C20H26N4 (P-1) by r²SCAN+rVV10 -> elastic stiffness C45 2.4 GPa, elastic stiffness C46 -2.2 GPa, elastic stiffness C56 -3.0 GPa
trigonal MnI₂ (P3̄m1) by r²SCAN+U+rVV10 -> elastic stiffness C11 51.5 GPa, elastic stiffness C12 15.9 GPa, elastic stiffness C13 7.5 GPa, elastic stiffness C33 23.6 GPa, elastic stiffness C44 6.0 GPa, elastic stiffness C14 -1.4 GPa
rhombohedral Nb₃Ga₂S₆ (R32) by r²SCAN+rVV10 -> elastic stiffness C11 160 GPa, elastic stiffness C12 41.1 GPa, elastic stiffness C13 6.8 GPa, elastic stiffness C33 30.4 GPa, elastic stiffness C44 12.8 GPa, elastic stiffness C14 -0.1 GPa
Sr2ZnRhO6 (R-3) by r2SCAN -> elastic stiffness C11 184 GPa, elastic stiffness C12 146 GPa, elastic stiffness C13 109 GPa, elastic stiffness C33 210 GPa, elastic stiffness C44 41.2 GPa, elastic stiffness C14 25.1 GPa
tetragonal ordered GaSb₀.₇₅As₀.₂₅ (I4̄2m) by r²SCAN+rVV10 and r²SCAN -> elastic stiffness C11 95.1 GPa, elastic stiffness C12 42.4 GPa, elastic stiffness C13 42.5 GPa, elastic stiffness C33 94.9 GPa, elastic stiffness C44 47.4 GPa, elastic stiffness C66 47.5 GPa
tetragonal CuLa₂N₂F₂ (I4/mmm) by r2SCAN -> elastic stiffness C11 227 GPa, elastic stiffness C12 103 GPa, elastic stiffness C13 68.4 GPa, elastic stiffness C33 211 GPa, elastic stiffness C44 44.3 GPa, elastic stiffness C66 84.5 GPa
monoclinic AuSiAs (C2) by r2SCAN -> elastic stiffness C11 92.1 GPa, elastic stiffness C12 58.0 GPa, elastic stiffness C13 76.2 GPa, elastic stiffness C22 233 GPa, elastic stiffness C23 71.6 GPa, elastic stiffness C33 168 GPa
orthorhombic NbCu₃Te₂S₂ (Cmm2) by r2SCAN -> elastic stiffness C11 98.1 GPa, elastic stiffness C12 23.3 GPa, elastic stiffness C13 19.9 GPa, elastic stiffness C22 69.1 GPa, elastic stiffness C23 16.0 GPa, elastic stiffness C33 78.0 GPa